Computed values

We ran r2SCAN+rVV10, harmonic on Gd4Te7 (space group P2) and found that its ω_upper/ω_lower of the lowest phonon gap (r2SCAN, 1 if none) is 1, its DFT-r2SCAN zero point energy is 18.6 meV per atom and its vibrational entropy S_vib at 298 K (r2SCAN) is 496 J/(mol K). When NbSiV (space group P4/nmm) is calculated with PBEsol+DMFT, the Sommerfeld coefficient γ is 4.218 mJ/(mol K²). We ran r²SCAN on Ca2MnPt4Si3 (space group P-4m2) and found that its E_hull is 1 meV per atom, its energy of cohesion is 5.39 eV per atom, its Fermi-level density of states is 0.40 per eV per atom, its γ_bare is 9.4 mJ/(mol K²), its theoretical density is 9.37 g cm⁻³ and its energy of formation including the spin-orbit interaction is -0.964 eV per atom. We ran r²SCAN on VNiIrGa (space group I-4m2) and found that its E_hull is 28 meV per atom, its energy of cohesion is 5.30 eV per atom, its Fermi-level density of states is 0.29 per eV per atom, its γ_bare is 2.72 mJ/(mol K²), its theoretical density is 11.95 g cm⁻³ and its energy of formation including the spin-orbit interaction is -0.471 eV per atom. When Ca2Ge4MgNi3 (space group P-4m2) is calculated with r²SCAN, the E_hull is 70 meV per atom, the energy of cohesion is 4.01 eV per atom, the Fermi-level density of states is 0.47 per eV per atom, the γ_bare is 11.1 mJ/(mol K²) and the theoretical density is 5.49 g cm⁻³. We ran PBEsol+DMFT on Hf2S2Se4V (space group Cm) and found that its Sommerfeld coefficient γ is 32.787 mJ/(mol K²). When Rb2Os3O5Cl7 (space group C2/c) is calculated with r²SCAN, the E_hull is 0.0 meV per atom, the energy of cohesion is 4.14 eV per atom, the Fermi-level density of states is 0.10 per eV per atom, the γ_bare is 3.9 mJ/(mol K²), the theoretical density is 4.93 g cm⁻³ and the energy of formation including the spin-orbit interaction is -1.255 eV per atom. We ran r2SCAN+rVV10 on GeSe3Sn2 (space group Immm) and found that its E_hull is 67 meV per atom, its energy of cohesion is 3.52 eV per atom, its Fermi-level density of states is 0.017 per eV per atom, its γ_bare is 0.24 mJ/(mol K²), its theoretical density is 6.02 g cm⁻³ and its energy of formation including the spin-orbit interaction is -0.325 eV per atom.